First-principles data

| Formula | Symmetry | Method | Permittivity at 633 nm (ε1) | Permittivity at 633 nm (ε2) |
|---|---|---|---|---|
| Pt9 Sb1 Zn2 | P4/mmm | r²SCAN | 1.3 | 45 |
| In3Sn2 | Immm | r²SCAN | -36 | 23 |
| Mo2Rh9Cu | P4/mmm | r²SCAN | -26 | 57 |
| InGa12Al6 | R-3m | r²SCAN | -45 | 27 |
| Sc1 Sr1 Zn2 | P4/mmm | r²SCAN | -2.5 | 15 |
| Ti2V3Co | R-3m | r²SCAN | -8.7 | 29 |
| Mn1 Ru1 Ti2 | Fm3̄m | r²SCAN | 6.5 | 22 |
| La3Co2B2N3 | I4/mmm | r²SCAN | 7.3 | 13 |
| Mg3 Pd3 Sc1 | R3m | r²SCAN | -14 | 13 |
| Cu4 La2 Mg1 Si3 | P4̄m2 | r²SCAN | 2.4 | 14 |
| B1 La2 Pt5 | I4mm | r²SCAN | 0.73 | 21 |
| Ca1 La2 N1 Sn1 | P4/mmm | r2SCAN+rVV10 | 8.4 | 10 |
| Nb5 Ru6 Sb1 | Immm | r²SCAN | 15 | 36 |
| Co1 Ge1 Mn1 | P6̄2m | r²SCAN | 10 | 25 |
| Ba4SrAu4 | C2/m | r²SCAN | -9.3 | 9.1 |
| Eu1 Ge2 Rh1 Ru1 | I4̄m2 | r²SCAN | 3.2 | 16 |
| Ca2ZnSb2 | Ibam | r2SCAN+rVV10 | 18 | 7.3 |
| Ga4 Pt1 Sc5 | P4/mmm | r²SCAN | -2.4 | 22 |
| N5 Sc6 | C2/m | r²SCAN | 3.3 | 4.7 |
| Hf1 N3 Ti2 | Immm | r²SCAN | -9.8 | 2.8 |
| Ag4 Mg3 | R3̄ | r²SCAN | -12 | 7.7 |
| AgGa5Bi | P4/mmm | r²SCAN | -34 | 23 |
| La2 Pt3 Si4 Ti1 | P4̄m2 | r²SCAN | 2.3 | 17 |
| Ge1 Pt2 Y2 | C2/c | r²SCAN | 1.4 | 16 |
| Ca3Pt3Al | Cmcm | r²SCAN | -5.4 | 7.0 |
| As3 Ge1 La2 Pd4 | P4̄m2 | r²SCAN | 2.8 | 14 |
| In4 Rh3 Ru1 | P4/mmm | r²SCAN | 0.45 | 16 |
| Cu2 Te2 Tl1 | I4/mmm | r²SCAN | 11 | 2.4 |
| Ag1 Hf2 Pd3 Zr6 | P4/mmm | r²SCAN | -4.2 | 30 |
| Al4 Au3 Pt1 Y2 | P4̄m2 | r²SCAN | -6.3 | 12 |
| Cr1 Ir3 | P6₃/mmc | r²SCAN | 19 | 41 |
| La3 N3 Ni2 Si2 | I4/mmm | r²SCAN | 5.3 | 5.7 |